Simulation summary

K2CP2 in C2/m
functional: GGA-PBEsol
cell volume (Z = 2): 278.9 Å³